Computed values

[r²SCAN+rVV10] rhombohedral magnesium thioaluminate (MgAl2S4) in R-3m, No. 166: electron DOS mass = 1.50 m_0, minimum directional electron effective mass = 0.36 m_0, electron effective mass in the heaviest direction = 1.71 m_0, interband spacing to the next-higher band at the electron band edge = 0.12 eV, hole density-of-states effective mass = 5.30 m_0, m_h* along the lightest direction = 1.57 m_0
[r²SCAN+D4] Li3Au(OH)2 in Pmmn: electron DOS mass = 0.54 m_0, closest approach in energy of the next band to the lowest conduction band in the vicinity of the CBM = 1.20 eV, minimum directional electron effective mass = 0.38 m_0, electron effective mass in the heaviest direction = 0.66 m_0, interband spacing to the next-higher band at the electron band edge = 1.47 eV, hole density-of-states effective mass = 7.16 m_0